Computed values

Calculations on n-type conduction in rhombohedral Cu₂MgSe₂ in R3̄m with HSE06 + SOC yield a thermopower at 900 K for a doping level of 1e+18 cm⁻³ of -366 μV K⁻¹, a thermopower at 900 K for a doping level of 1e+19 cm⁻³ of -182 μV K⁻¹ and a thermopower at 900 K for a doping level of 1e+20 cm⁻³ of -63 μV K⁻¹.